Calculated properties

We ran r2SCAN+rVV10 on orthorhombic AgBi3 (space group Imm2) and found that its spin polarisation of the current, negative for the minority spin is 0.00 %, its root-mean-square Fermi velocity is 9.45 10⁵ m/s, its lowest plasma frequency of any direction is 4.88 eV, its resistivity times mean free path is 14.1 10⁻¹⁶ Ω m², its resistivity times mean free path, along the best axis is 10.3 10⁻¹⁶ Ω m² and its resistivity times mean free path, along the worst axis is 19.7 10⁻¹⁶ Ω m².
When monoclinic CsTa2RuTe3 (space group P21/m) is calculated with r²SCAN, the spin polarisation of the current, negative for the minority spin is 0.00 %, the lowest plasma frequency of any direction is 0.21 eV, the highest plasma frequency in r2SCAN is 2.46 eV, the resistivity times mean free path is 84.6 10⁻¹⁶ Ω m², the resistivity times mean free path, along the best axis is 29.5 10⁻¹⁶ Ω m² and the root-mean-square Fermi velocity is 3.24 10⁵ m/s.
We ran r²SCAN on HfGe2 (space group Cmcm) and found that its spin polarisation of the current, negative for the minority spin is 0.00 %, its lowest plasma frequency of any direction is 2.46 eV, its highest plasma frequency of any direction is 4.44 eV, its resistivity times mean free path is 22.7 10⁻¹⁶ Ω m², its resistivity times mean free path, along the best axis is 16.7 10⁻¹⁶ Ω m² and its resistivity times mean free path, along the worst axis is 45.4 10⁻¹⁶ Ω m².